DFT results

WC gives LiTaTe$_{2}$ (P6$_{3}$/mmc) a cell volume V (Z = 2) of 179.8 Å³.
r2SCAN+D4 predicts that (PCl$_{3}$)(POCl$_{3}$) (P$\bar{1}$) has a volume of the unit cell (Z = 2) of 475.0 Å³.
r2SCAN meta-GGA gives Ba$_{2}$LaNbO$_{6}$ (C2/m) a cell volume (20 atoms) of 323.7 Å³.
AM05 gives ordered GeS0.25Se0.25Te0.5 (Pm, monoclinic) a unit cell volume of 193.8 Å³ and a number of atoms in the cell of 8.
r2SCAN+U+rVV10 predicts that Cu$_{3}$BrCl$_{3}$ (P6$_{3}$/m) has a conventional cell volume of 340.1 Å³ and a number of atoms in the cell of 14.
N12 gives TiRh$_{4}$Al$_{3}$ (P4/mmm) a volume of the conventional unit cell (8 atoms) of 108.1 Å³.
DFT (PBEsol) predicts that LiSbTa$_{2}$N$_{4}$ (I$\bar{4}$m2) has a unit cell volume (Z = 2) of 174.0 Å³ and a volume per atom of 10.87 Å³.
r2SCAN meta-GGA gives NaSrBO$_{3}$ (P2$_{1}$/c) a conventional cell volume of 291.4 Å³, a number of atoms in the cell of 24 and a volume per atom of 12.14 Å³.
DFT-LDA predicts that H$_{6}$O$_{2}$ICl (R3m) (remark: doubtful: it relaxed to a cell whose proportions differ from the given one's by over 8%) has a volume of the conventional unit cell (hexagonal axes, 30 atoms) of 373.3 Å³.
PBE+D3(BJ) predicts that Hg$_{2}$Au$_{2}$O$_{5}$ (P$\bar{3}$m1) has a cell volume of 121.9 Å³ and a number of formula units Z of 1.
rVV10 predicts that hexagonal CrH (P6$_{3}$/mmc) has a unit-cell volume of 27.32 Å³ and a number of atoms in the cell of 4.
r2SCAN meta-GGA gives ZnO a cell volume of 47.24 Å³ and a number of atoms in the cell of 4.
r2SCAN+rVV10 predicts that RbAgBrF (P$\bar{6}$m2) has a unit cell volume (4 atoms) of 93.92 Å³.
MEAM (force field) predicts that CoPd$_{2}$ (C2/m) has a cell volume (Z = 4) of 163.0 Å³.
DFT-LDA gives cubic antiperovskite Na$_{3}$OCl a cell volume V of 84.38 Å³ and a number of atoms in the cell of 5.
RPBE gives Ta$_{4}$AlC$_{3}$ (P6$_{3}$/mmc) a volume of the conventional unit cell (Z = 2) of 209.6 Å³.
r2SCAN meta-GGA predicts that NiCuAl$_{2}$ (I$\bar{4}$m2) has a cell volume V of 99.21 Å³, a number of atoms in the cell of 8 and a volume per atom of 12.40 Å³.
r2SCAN meta-GGA predicts that Sb$_{5}$AlN$_{3}$As$_{3}$ (P3m1) has a volume of the unit cell (Z = 1) of 257.7 Å³.
DFT-LDA gives Hg$_{2}$Ge (Fm$\bar{3}$m) a cell volume of 275.5 Å³ and a number of formula units Z of 4.
r2SCAN meta-GGA gives Sn$_{5}$Si$_{4}$C$_{3}$ (Pm) a cell volume of 243.6 Å³ and a number of atoms in the cell of 12.
r2SCAN meta-GGA gives chalcopyrite BeSiAs$_{2}$ (I$\bar{4}$2d) a volume of the conventional unit cell of 303.5 Å³ and a number of formula units Z of 4.
r2SCAN meta-GGA predicts that ScPtAl (Pnma) has a unit cell volume (12 atoms) of 209.3 Å³.
r2SCAN meta-GGA predicts that Sc$_{3}$Sn (P6$_{3}$/mmc) has a unit cell volume of 182.3 Å³, a number of formula units Z of 2 and a volume per atom of 22.79 Å³.
r2SCAN+U predicts that Sr$_{2}$Mn$_{2}$O$_{5}$ (Pbam) has a cell volume (18 atoms) of 226.8 Å³ and a volume per atom of 12.60 Å³.
r2SCAN meta-GGA gives SrGa$_{2}$As$_{2}$ (P2/m) a volume of the unit cell (Z = 4) of 487.6 Å³.
r2SCAN meta-GGA gives LiSn (I4/mmm) a cell volume (16 atoms) of 324.2 Å³.
MS-B86bl gives MoRu5Si4 (P4/mmm) a volume of the conventional unit cell (Z = 1) of 127.8 Å³.
r2SCAN+rVV10 gives Cs$_{2}$NaCoF$_{6}$ (R$\bar{3}$m) a volume of the unit cell (hexagonal axes, Z = 6) of 989.3 Å³ and a volume per atom of 16.49 Å³.
GFN1-xTB (tight binding) gives GaAl$_{4}$P$_{3}$As$_{2}$ (Imm2) a unit cell volume of 433.8 Å³, a number of formula units Z of 2 and a volume per atom of 21.69 Å³.
r2SCAN meta-GGA gives CoPdPt$_{14}$ (Amm2) a unit-cell volume of 484.2 Å³, a number of formula units Z of 2 and a volume per atom of 15.13 Å³.
PET-MAD-S 1.6 (machine-learned potential) predicts that Ti3VAl2N2 (P3m1) has a volume of the conventional unit cell (8 atoms) of 101.7 Å³ and a volume per atom of 12.72 Å³.
PET-OMat-S (machine-learned potential) gives RuFeIrSi (F$\bar{4}$3m) a unit cell volume of 209.0 Å³ and a number of atoms in the cell of 16.